First-principles data

r2SCAN run on Y6ReO12 (yttrium rhenium oxide) [R-3, no. 148] finished: energy above hull (E_hull) = 0.0 meV/atom, cohesion energy = 6.96 eV atom⁻¹, calculated density = 5.91 g/cm³, heat of formation with spin-orbit effects included = -3.464 eV atom⁻¹